- VRh4Pt (Cmmm, No. 65): r2SCAN meta-GGA interband ε2 (0.5 eV) 146, interband ε2 (0.75 eV) 117, interband ε2 (1 eV) 87, interband ε2 (1.25 eV) 89, interband ε2 (1.5 eV) 72, interband ε2 (2 eV) 43
- Ca2TeO5 (C2/c, No. 15): r2SCAN meta-GGA elastic constant (C11) 213 GPa, elastic constant (C12) 54.8 GPa, elastic constant (C13) 78.2 GPa, elastic constant (C22) 228 GPa, elastic constant (C23) 67.3 GPa, elastic constant (C33) 241 GPa